Computed values

Q: What does r2SCAN meta-GGA give for NaCuTe [P4/nmm]?
A: The gap slope with pressure is 94.6 meV/GPa, the calculated gap slope with log volume is -3.51 eV, the calculated least direct gap slope with log volume is -3.51 eV and the hydrostatic bulk modulus is 37.1 GPa.

Q: What does r2SCAN+rVV10 give for C8H10 [P21/c]?
A: The gap slope with pressure is -164 meV/GPa, the calculated gap slope with log volume is 1.59 eV, the calculated least direct gap slope with log volume is 1.62 eV and the hydrostatic bulk modulus is 9.7 GPa.

Task: estimate the r2SCAN meta-GGA result for trithallium phosphate [P63].
Answer: gap slope with pressure -86.5 meV/GPa, calculated gap slope with log volume 1.08 eV, calculated least direct gap slope with log volume 0.76 eV and hydrostatic bulk modulus 12.5 GPa

Q: What does r2SCAN meta-GGA give for Sr2GdRuO6 [I4/m]?
A: The gap slope with pressure is -8.6 meV/GPa, the calculated gap slope with log volume is 1.23 eV, the calculated least direct gap slope with log volume is 0.41 eV, the log moment slope with log volume is 0.07 and the hydrostatic bulk modulus is 143 GPa.

Task: estimate the r2SCAN+rVV10 result for GaBr3 [P21/c].
Answer: gap slope with pressure -106 meV/GPa, calculated gap slope with log volume 1.04 eV, calculated least direct gap slope with log volume 1.11 eV and hydrostatic bulk modulus 9.8 GPa

Q: What does r2SCAN+rVV10 give for rubidium cadmium tribromide [Pnma]?
A: The gap slope with pressure is 42.1 meV/GPa, the calculated gap slope with log volume is -0.94 eV, the calculated least direct gap slope with log volume is -1.49 eV and the hydrostatic bulk modulus is 22.2 GPa.

Q: What does r2SCAN+rVV10 give for CdGa4Sb4Se [R3m]?
A: The gap slope with pressure is 99.8 meV/GPa, the calculated gap slope with log volume is -5.51 eV, the calculated least direct gap slope with log volume is -5.51 eV and the hydrostatic bulk modulus is 55.2 GPa.

Task: estimate the r2SCAN meta-GGA result for Li3AuO3 [P42/mnm].
Answer: gap slope with pressure 8.1 meV/GPa, calculated gap slope with log volume -0.67 eV, calculated least direct gap slope with log volume -0.96 eV and hydrostatic bulk modulus 82.4 GPa

Q: What does r2SCAN+U give for Mg3Fe4V6O24 [P-1]?
A: The gap slope with pressure is 10.5 meV/GPa, the calculated gap slope with log volume is -0.99 eV, the calculated least direct gap slope with log volume is -1.04 eV, the log moment slope with log volume is 0.05 and the hydrostatic bulk modulus is 93.8 GPa.

Task: estimate the r2SCAN meta-GGA result for ordered GeTe0.5S0.5 [P21/m].
Answer: gap slope with pressure -175 meV/GPa, calculated gap slope with log volume 3.22 eV, calculated least direct gap slope with log volume 2.74 eV and hydrostatic bulk modulus 18.3 GPa

Task: estimate the r2SCAN+rVV10 result for C34H32CoN6O6 [P-1].
Answer: gap slope with pressure -72.3 meV/GPa, calculated gap slope with log volume 1.10 eV, calculated least direct gap slope with log volume 1.11 eV and hydrostatic bulk modulus 15.3 GPa

Task: estimate the r2SCAN+rVV10 result for Na3ErCl6 [P21/c] (remark: 4f levels left out).
Answer: gap slope with pressure -29.1 meV/GPa, calculated gap slope with log volume 0.73 eV, calculated least direct gap slope with log volume 0.75 eV and hydrostatic bulk modulus 25.0 GPa